Computed values

C6H8N4S in C2/c / r²SCAN+rVV10 / effective mass of electrons: 3.90 m₀
Au(110) on top of CuAlTe2(110) / r²SCAN+rVV10 (remark: this method failed a lab check: work of separation) / interfacial work of separation: 1.24 J m⁻²
Mo3WTe8 in Imm2, -0.75% biaxial strain in the (010) plane / r²SCAN+rVV10 / maximum distance from Te to its first-shell neighbors: 2.722 Å / (010) out-of-plane strain: 0.400 %
In2Al5Sb4As3 in R3m, at 3 GPa / AM05 / average volume per atom: 26.8 Å³/atom